First-principles data

When orthorhombic Cl<sub>6</sub>NaRb<sub>2</sub>Ti in Immm, no. 71 is calculated with r²SCAN+U+rVV10, the effective density of valence states at 300 K is 9e+19 per cm³, the distance to the next valence band of its spin is 1.70 eV and the distance to the valence top of the other spin is 1.71 eV.